Q: What does r²SCAN+rVV10 give for K2NiF4-type Cs2CdCl4 in I4/mmm?
A: The volume of the unit cell (Z = 2) is 461.3 Å³.